Task: estimate the SCAN0 result for ordered Zn0.25Cd0.75Se [P-43m, no. 215] (remark: doubtful: it includes the strain energy of another functional's geometry).
Answer: formation energy referenced to the F-43m phases of ZnSe and CdSe 10.79 meV atom⁻¹